Calculated properties

Hf3Se [Cmcm], (130) surface / r2SCAN+rVV10 / surface formation energy 1.74 J m⁻²
tetragonal WPt₂Ni [No. 139], (1 0 0) facet, 3.8 Å thin film / EAM (force field) / surface formation energy 2.38 J m⁻²
cubic Ti₃TaC₄ [No. 221], (1 1 0) facet, terminated by half a layer of Ti₂C₂, with TiTaC₂ beneath / r2SCAN / surface formation energy 2.78 J m⁻²
monoclinic EuAg₁₂Cd₁₁Ga₁₂Te₃₆ [No. 8], (0 1 0) facet / r2SCAN+rVV10 / surface formation energy 0.34 J m⁻²
D023 MnPd₃ [No. 139], (1 0 1) facet, terminated by half a layer of Pd, with Mn, Pd and Pd beneath / r2SCAN / surface formation energy 1.81 J m⁻²
tetragonal Mg₂WPt₉ [No. 123], (1 1 1) facet / r2SCAN / surface formation energy 2.14 J m⁻²
monoclinic Pd₈AgZn₂ [No. 12], (1 0 0) facet, 19.6 Å thin film / LDA (remark: doubtful: it includes the strain energy of another functional's geometry) / surface formation energy 2.22 J m⁻²
TiV4Cr [C2/m], (010) surface, 8.3 Å film / r2SCAN / surface formation energy 2.43 J m⁻²
LaNiBi [F-43m], (110) surface, 4.7 Å film / HSEsol (remark: doubtful: it includes the strain energy of another functional's geometry) / surface formation energy 0.91 J m⁻²
cubic Rb₂LiTbCl₆ [No. 225], (3 3 1) facet / r2SCAN (remark: perhaps lowered by a distortion) / surface formation energy 0.24 J m⁻²
hexagonal Ti₅In [No. 189], (101̄0) facet, 8.7 Å thin film / r2SCAN / surface formation energy 2.24 J m⁻²
rhombohedral BeZn₃Se₄ [No. 160], (112̄0) facet, 9.7 Å thin film / WC (remark: doubtful: it includes the strain energy of another functional's geometry) / surface formation energy 0.38 J m⁻²
Hf3N2 [Immm], (150) surface / r2SCAN / surface formation energy 2.07 J m⁻²
rhombohedral Ca₂Pd₃Ge [No. 166], (112̄3) facet / r2SCAN+rVV10 / surface formation energy 1.25 J m⁻²
orthorhombic strontium molybdate(VI) (SrMoO₄) [No. 63], (1 0 0) facet, 3.8 Å thin film / SevenNet-l3i5 (machine-learned potential) / surface formation energy 0.28 J m⁻²
hexagonal La₃BeInS₇ [No. 173], (101̄1) facet / r2SCAN (remark: may be polar) / surface formation energy 0.60 J m⁻²
orthorhombic PtGeO₄ [No. 65], (1 3 0) facet / r2SCAN / surface formation energy 1.56 J m⁻²
trigonal Ba₈PtHf₇O₂₄ [No. 164], (101̄0) facet / r2SCAN / surface formation energy 1.32 J m⁻²
orthorhombic AgTaS₃ [No. 63], (0 1 1) facet, S-terminated, with S beneath / r2SCAN / surface formation energy 0.30 J m⁻²
orthorhombic GdMnNi₂Cu₂ [No. 65], (0 0 1) facet / r2SCAN / surface formation energy 1.78 J m⁻²
quadruple perovskite AgCu₃V₄O₁₂, (1 0 0) facet, terminated by half a layer of V, with 4 O beneath / r2SCAN / surface formation energy 0.98 J m⁻²
monoclinic Sc₂CrF₈ [No. 12], (1 1 0) facet, 15.3 Å thin film / r2SCAN / surface formation energy 0.77 J m⁻²
TaNb11Si11B [Amm2], (110) surface / r2SCAN / surface formation energy 1.73 J m⁻²
orthorhombic Fr₂Te₃ [No. 36], (1 1 0) facet, 13.9 Å thin film / r2SCAN+D4 / surface formation energy 0.20 J m⁻²
hexagonal Co₃PdNi₂ [No. 187], (112̄0) facet, 3.8 Å thin film / HSE06 (remark: doubtful: it includes the strain energy of another functional's geometry) / surface formation energy 1.23 J m⁻²
orthorhombic Ba₆Bi₂Te₃O₁₈ [No. 71], (0 0 1) facet, terminated by 2 O, with BiTeO₂ beneath / r2SCAN / surface formation energy 0.86 J m⁻²
orthorhombic W₂Mo₃Si₃ [No. 72], (1 4 1) facet / r2SCAN / surface formation energy 2.59 J m⁻²
triclinic Na₂Ba₃Sr₃Ca₂B₆N₁₂ [No. 2], (0 1 1̄) facet / r2SCAN / surface formation energy 0.83 J m⁻²
Zn4P2S [P43212], (100) surface / r2SCAN+rVV10 / surface formation energy 0.75 J m⁻²
Pd2Ga2Al [P-3m1], (01-11) surface / r2SCAN / surface formation energy 1.14 J m⁻²
Ni(OH)2 [P-3m1], (01-13) surface, ending in H (out of NiH2) over O, NiH (out of NiH2) and O / r2SCAN+U+rVV10 / surface formation energy 0.61 J m⁻²
orthorhombic Mo₃C₂ [No. 58], (0 3 1) facet / r2SCAN / surface formation energy 2.38 J m⁻²